DFT results

ScFe6Ga6 [Immm] / r2SCAN / density: 7.37 g/cm³ / cohesive energy: 4.05 eV atom⁻¹
C4N6 [Cmce] / r2SCAN+rVV10 / density: 1.65 g/cm³ / signed distance to the hull of all other phases (positive above): 712 meV per atom / cohesive energy: 5.28 eV atom⁻¹
kesterite copper zinc tin selenide [No. 82] / r2SCAN / density: 5.63 g/cm³ / signed distance to the hull of all other phases (positive above): 6 meV per atom / cohesive energy: 3.30 eV atom⁻¹ [measured: density = 5.67 g/cm³]
CaY$_{3}$ON$_{3}$ [No. 123] / r2SCAN / density: 5.23 g/cm³ / signed distance to the hull of all other phases (positive above): 23 meV per atom / cohesive energy: 6.21 eV atom⁻¹